Calculated properties

- MnSn (P63/mmc): DFT-r2SCAN magnetic moment per atom 1.63 Bohr magnetons per atom
- Ag7AlF12 (P-1): DFT-r2SCAN magnetic moment per atom 0.00 Bohr magnetons per atom
- Mn4P6ON12 (#217): DFT-r2SCAN magnetic moment per atom 0.00 Bohr magnetons per atom
- FeCoNiSi2P4 (P-1): DFT-r2SCAN (remark: the magnetic order is undecided) magnetic moment per atom 0.00 Bohr magnetons per atom
- MnGe (manganese monogermanide) (#191), FM: AM05 magnetic moment per atom 0.96 Bohr magnetons per atom; vs expt.: MnGe (B20, P213): saturation moment per atom 0.95 μB (in a saturating field, 5 K, approximate; field-induced technical saturation above about 13 T, helimagnet, magnetization curves)
- Ba6InSi2 (barium indium silicide) (#71): DFT-r2SCAN magnetic moment per atom 0.00 Bohr magnetons per atom
- MnZn3Te4 (manganese zinc telluride) (#111), (110) biaxial strain, ε = -1.6%: DFT-r2SCAN magnetic moment per atom 0.00 Bohr magnetons per atom
- Pr3Re2N6 (praseodymium rhenium nitride) (#139): DFT-r2SCAN (remark: 4f moments left out) magnetic moment per atom 0.00 Bohr magnetons per atom
- tetragonal dimanganese antimonide (#129): r2SCANh magnetic moment per atom 0.30 Bohr magnetons per atom; vs expt.: saturation moment per atom 0.627 μB (tetragonal)
- orthorhombic perovskite rubidium niobate: DFT-r2SCAN magnetic moment per atom 0.00 Bohr magnetons per atom
- Ta-Fe-Rh-Ir compound TaFeRhIr (#119): DFT-r2SCAN magnetic moment per atom 0.00 Bohr magnetons per atom
- NpPu2N3 (neptunium plutonium nitride) (#71): DFT-r2SCAN magnetic moment per atom 0.00 Bohr magnetons per atom
- InSbO4 (Cmmm): r2SCAN+rVV10 magnetic moment per atom 0.00 Bohr magnetons per atom
- NbMn3Ga2C2 (niobium manganese gallium carbide) (#156), AFM, alternating (11-20) planes: DFT-PBEsol magnetic moment per atom 0.00 Bohr magnetons per atom
- VNi4Pd3 (I4/mmm): DFT-r2SCAN magnetic moment per atom 0.04 Bohr magnetons per atom
- Sc5As4S (#71): DFT-r2SCAN magnetic moment per atom 0.00 Bohr magnetons per atom